Zn$_{2}$HgS$_{2}$Te (I$\bar{4}$m2) by PET-OMat-S (machine-learned potential) -> cell volume (12 atoms) 304.9 Å³
Sr3Al2As4 (C2/c) by r²SCAN -> cell volume 970.6 Å³, number of atoms in the cell 36, volume per atom 26.96 Å³
Co$_{3}$In$_{2}$O$_{8}$ (C2/m) by r2SCAN+U -> cell volume 271.7 Å³, number of formula units Z 2, volume per atom 10.45 Å³
B$_{6}$P$_{5}$N (Cm) by GGA-PBEsol -> cell volume 251.8 Å³, number of atoms in the cell 24, volume per atom 10.49 Å³
GaAlP$_{2}$ (P$\bar{4}$m2) by SevenNet-0 (machine-learned potential) -> cell volume 167.0 Å³, number of formula units Z 2
Cr$_{3}$Re$_{4}$ (I4/mmm) by GGA-PBEsol -> cell volume (14 atoms) 184.3 Å³
SrFeRuO$_{6}$ (P312) by GGA-PBEsol (remark: doubtful) -> cell volume (Z = 1) 115.5 Å³, volume per atom 12.84 Å³
InAlPSb (P3m1) by HSE -> cell volume 218.5 Å³, number of formula units Z 2, volume per atom 27.31 Å³
TiAlGe (P$\bar{6}$2m) by r²SCAN -> cell volume 141.8 Å³, number of formula units Z 3, volume per atom 15.75 Å³
Sr$_{2}$NiAgSi$_{6}$ (Amm2) by MACE-MPA-0 (machine-learned potential) -> cell volume (20 atoms) 372.1 Å³, volume per atom 18.61 Å³
Mg8Ag6Sn (R-3) by r²SCAN -> cell volume (hexagonal axes) 944.0 Å³, number of formula units Z 3
La4Sn2O (I4/mmm) by GGA-PBEsol -> cell volume (Z = 2) 400.2 Å³
RaAsH (R3m) by GGA-PBEsol -> cell volume (hexagonal axes, 9 atoms) 246.1 Å³, volume per atom 27.35 Å³
ScPtPdZn (I-4m2) by GGA-PBEsol -> cell volume 122.4 Å³, number of atoms in the cell 8, volume per atom 15.29 Å³
AgAlSe$_{2}$ (P$\bar{4}$m2) by GGA-PBEsol -> cell volume (4 atoms) 96.22 Å³, volume per atom 24.05 Å³
MgZnSnO$_{4}$ (Imma) by GGA-PBEsol -> cell volume (28 atoms) 319.8 Å³, volume per atom 11.42 Å³